Formula  Space group  Functional  Remark  Result
alpha-tantalum hemicarbide  P-3m1, no. 164  GAM  -  unit cell volume (Z = 1) 40.76 Å³; volume per atom 13.59 Å³
tetragonal Co2 Ni1 Ti1  I-4m2, no. 119  r²SCAN  doubtful  unit cell volume (Z = 2) 93.52 Å³